PBEsol predicts that HfZrSi2O8 [I-4m2] has a volume of the conventional unit cell (24 atoms) of 259.4 Å³.
SevenNet-l3i5 (machine-learned potential) gives Ba2ZrNbO6 [P4/mmm] a cell volume V (10 atoms) of 148.9 Å³ and a volume per atom of 14.89 Å³.
r2SCAN+rVV10 predicts that MoSeTe [Imm2] has a conventional cell volume (Z = 8) of 557.8 Å³ and a volume per atom of 23.24 Å³.
rMS-RPBEl gives VCoGe [P4/nmm] a conventional cell volume (6 atoms) of 86.34 Å³.
PBEsol predicts that Heusler ScPd₂Sn [Fm3̄m] has a unit cell volume (16 atoms) of 274.1 Å³.
r2SCAN+rVV10 gives AgBi2Te4 [R3] a cell volume V (hexagonal axes) of 7279 Å³ and a number of atoms in the cell of 231.
PBE predicts that Cd2CuGeO4 [Cm] has a conventional cell volume (16 atoms) of 235.0 Å³ and a volume per atom of 14.69 Å³.
LDA gives Rh₂PdSb (rhodium palladium antimonide) [I4/mmm] a cell volume of 119.0 Å³ and a number of atoms in the cell of 8.
LDA gives InAlN₂ (indium aluminum nitride) [Pna2₁] a unit-cell volume of 199.6 Å³ and a number of atoms in the cell of 16.
r2SCAN predicts that SrBiO2(NO3) [Cmcm] has a unit cell volume of 489.3 Å³ and a number of formula units Z of 4.
PBE predicts that 2H-silver cobaltite has a cell volume of 90.10 Å³ and a number of formula units Z of 2.
MACE-MPA-0 (machine-learned potential) predicts that Mg₂Sn₂PAs₃ [P1] has a volume of the unit cell of 220.4 Å³ and a number of formula units Z of 1.
r2SCAN+U gives CaCoAs₂O₇ [P2₁/c] a unit cell volume (44 atoms) of 576.4 Å³ and a volume per atom of 13.10 Å³.
PBEsol predicts that Sr₂IrGe (strontium iridium germanide) [R3m] has a unit cell volume (hexagonal axes, Z = 3) of 384.0 Å³.
r2SCAN predicts that MgZnSSe [Cm] has a cell volume V of 544.8 Å³, a number of formula units Z of 6 and a volume per atom of 22.70 Å³.
rVV10 gives HfRuIBr5 [Cm] a unit-cell volume of 480.8 Å³ and a number of atoms in the cell of 16.